[MACE-MPA-0 (machine-learned potential)] alpha-Ca: cell volume = 170.5 Å³, number of atoms in the cell = 4, volume per atom = 42.62 Å³
[DFT-LDA] Ca2Se2Te (I4/mmm, No. 139): unit-cell volume = 256.8 Å³, number of atoms in the cell = 10
[HSE12+SOC] Ca3MgN (calcium magnesium nitride) (Pm-3m, No. 221): volume of the unit cell = 125.4 Å³, number of atoms in the cell = 5
[DFT-LDA] CaPb2Se3SrTe (Pm, No. 6): volume of the conventional unit cell = 231.5 Å³, number of formula units Z = 1
[DFT (PBE)] cubic HfO3Pb (Pm-3m, No. 221): unit-cell volume (Z = 1) = 71.60 Å³, volume per atom = 14.32 Å³
[DFT (PBE)] BaZr2O5 (barium zirconium oxide) (C2/m, No. 12): unit cell volume = 757.3 Å³, number of atoms in the cell = 48
[r2SCAN meta-GGA] Fe2MnSi (iron manganese silicide) (P4_2/mmc, No. 131): volume of the unit cell (Z = 2) = 93.52 Å³
[PET-OMat-S (machine-learned potential)] mu-Fe7W6: cell volume (hexagonal axes) = 505.7 Å³, number of atoms in the cell = 39, volume per atom = 12.97 Å³